Simulation summary

Crystal & Space group & Functional & Sensitivity of the electrical resistivity to a factor-of-ten decrease in the assumed scattering rate [%] & κe(600 K) from paramagnetic DMFT [W/(m K)] \\
\hline
Mn24Al5 & I-43m & r²SCAN+DMFT at 600 K with a fixed double counting & 1 & 9.4 \\